{"compound": "Pt6CaB3", "space_group": "Cm", "method": "r²SCAN", "calcium electric field gradient (Vzz) [×10²¹ V/m²]": 1.74, "Ca-site field-gradient asymmetry parameter": 0.47, "magnitude of CQ(Ca) [MHz]": 1.71, "highest zero-field quadrupole resonance frequency of the Ca nuclei [MHz]": 0.359}
{"compound": "CoCrGe", "space_group": "P63/mmc", "method": "r²SCAN", "chromium electric field gradient (Vzz) [×10²¹ V/m²]": -0.23, "Cr-site field-gradient asymmetry parameter": 0.00, "magnitude of CQ(Cr) [MHz]": 0.837, "highest zero-field quadrupole resonance frequency of the Cr nuclei [MHz]": 0.419, "cobalt electric field gradient (Vzz) [×10²¹ V/m²]": 2.11, "Co-site field-gradient asymmetry parameter": 0.00}
{"compound": "AuCu2Sc8", "space_group": "C2/m", "method": "r²SCAN", "copper electric field gradient (Vzz) [×10²¹ V/m²]": -2.71, "magnitude of CQ(Cu) [MHz]": 14.4, "highest zero-field quadrupole resonance frequency of the Cu nuclei [MHz]": 7.86}
{"compound": "TaZrTe4", "space_group": "C2/m", "method": "r2SCAN+rVV10", "zirconium electric field gradient (Vzz) [×10²¹ V/m²]": -6.01, "Zr-site field-gradient asymmetry parameter": 0.25, "magnitude of CQ(Zr) [MHz]": 25.6, "highest zero-field quadrupole resonance frequency of the Zr nuclei [MHz]": 7.57, "tantalum electric field gradient (Vzz) [×10²¹ V/m²]": -16.4, "Ta-site field-gradient asymmetry parameter": 0.34}
{"compound": "Ga2InBaGe", "space_group": "Imm2", "method": "r²SCAN", "barium electric field gradient (Vzz) [×10²¹ V/m²]": 2.89, "Ba-site field-gradient asymmetry parameter": 0.73, "magnitude of CQ(Ba) [MHz]": 16.5, "highest zero-field quadrupole resonance frequency of the Ba nuclei [MHz]": 8.95, "indium electric field gradient (Vzz) [×10²¹ V/m²]": -5.72, "In-site field-gradient asymmetry parameter": 0.84}
{"compound": "ZnMg14CuO16", "space_group": "Pmmm", "method": "r2SCAN+U", "copper electric field gradient (Vzz) [×10²¹ V/m²]": 22.2, "Cu-site field-gradient asymmetry parameter": 0.94, "magnitude of CQ(Cu) [MHz]": 118, "highest zero-field quadrupole resonance frequency of the Cu nuclei [MHz]": 67.0, "zinc electric field gradient (Vzz) [×10²¹ V/m²]": 2.71, "Zn-site field-gradient asymmetry parameter": 0.66}
{"compound": "C11H14N2O7S", "space_group": "P21", "method": "r2SCAN+rVV10", "sulfur electric field gradient (Vzz) [×10²¹ V/m²]": -2.28, "S-site field-gradient asymmetry parameter": 0.23, "magnitude of CQ(S) [MHz]": 3.82, "highest zero-field quadrupole resonance frequency of the S nuclei [MHz]": 1.93}
{"compound": "EuNaB12", "space_group": "Fm-3m", "method": "r²SCAN", "sodium electric field gradient (Vzz) [×10²¹ V/m²]": 0.01, "europium electric field gradient (Vzz) [×10²¹ V/m²]": -0.48, "Eu-site field-gradient asymmetry parameter": 0.00, "magnitude of CQ(Eu) [MHz]": 10.4, "highest zero-field quadrupole resonance frequency of the Eu nuclei [MHz]": 3.13, "boron electric field gradient (Vzz) [×10²¹ V/m²]": -1.44}
{"compound": "Ca3Cu2Ni(PO4)4", "space_group": "P21", "method": "r2SCAN+U", "nickel electric field gradient (Vzz) [×10²¹ V/m²]": 5.95, "Ni-site field-gradient asymmetry parameter": 0.80, "magnitude of CQ(Ni) [MHz]": 23.3, "highest zero-field quadrupole resonance frequency of the Ni nuclei [MHz]": 12.8}
{"compound": "TlInNpBr6", "space_group": "P42nm", "method": "r2SCAN+U", "thallium electric field gradient (Vzz) [×10²¹ V/m²]": -2.37, "Tl-site field-gradient asymmetry parameter": 0.71, "indium electric field gradient (Vzz) [×10²¹ V/m²]": -1.48, "In-site field-gradient asymmetry parameter": 0.85, "magnitude of CQ(In) [MHz]": 27.6, "highest zero-field quadrupole resonance frequency of the In nuclei [MHz]": 4.31}
{"compound": "Cs2ScTe3O12", "space_group": "R-3m", "method": "r²SCAN", "cesium electric field gradient (Vzz) [×10²¹ V/m²]": -0.77, "Cs-site field-gradient asymmetry parameter": 0.00, "magnitude of CQ(Cs) [MHz]": 0.064, "highest zero-field quadrupole resonance frequency of the Cs nuclei [MHz]": 0.014, "scandium electric field gradient (Vzz) [×10²¹ V/m²]": -1.51, "Sc-site field-gradient asymmetry parameter": 0.00}
{"compound": "AlIn2Ag4Sr", "space_group": "R-3m", "method": "r²SCAN", "strontium electric field gradient (Vzz) [×10²¹ V/m²]": -0.64, "Sr-site field-gradient asymmetry parameter": 0.00, "magnitude of CQ(Sr) [MHz]": 4.71, "highest zero-field quadrupole resonance frequency of the Sr nuclei [MHz]": 0.785, "indium electric field gradient (Vzz) [×10²¹ V/m²]": 6.09, "In-site field-gradient asymmetry parameter": 0.00}
{"compound": "beta-UNa2O4", "space_group": "Pbca", "method": "r²SCAN", "sodium electric field gradient (Vzz) [×10²¹ V/m²]": 0.37, "Na-site field-gradient asymmetry parameter": 0.76, "magnitude of CQ(Na) [MHz]": 0.937, "highest zero-field quadrupole resonance frequency of the Na nuclei [MHz]": 0.512, "uranium electric field gradient (Vzz) [×10²¹ V/m²]": 44.2, "U-site field-gradient asymmetry parameter": 0.33}
{"compound": "AgF", "space_group": "P63/mmc", "method": "r²SCAN", "silver electric field gradient (Vzz) [×10²¹ V/m²]": -1.10, "Ag-site field-gradient asymmetry parameter": 0.00, "fluorine electric field gradient (Vzz) [×10²¹ V/m²]": 0.91, "F-site field-gradient asymmetry parameter": 0.00}
{"compound": "In4Ni15V", "space_group": "P4/mmm", "method": "r²SCAN", "vanadium electric field gradient (Vzz) [×10²¹ V/m²]": 0.76, "V-site field-gradient asymmetry parameter": 0.00, "magnitude of CQ(V) [MHz]": 0.952, "highest zero-field quadrupole resonance frequency of the V nuclei [MHz]": 0.204}